Q: What does PBEsol's bands and phonons, by Fröhlich's formula give for half-Heusler LiMgBi [F-43m]?
A: The Fröhlich coupling constant α of the more strongly coupled carrier is 0.3.